Simulation summary

Within r2SCAN, orthorhombic barium tin oxide Ba3SnO4 (space group Pmn21) is found to have a pressure coefficient of the band gap dE_g/dP of -55.8 meV/GPa, a calculated bandgap volume deformation potential α_V of 3.24 eV, a calculated dE_g^dir/d ln V of 1.14 eV and a B of 58.1 GPa.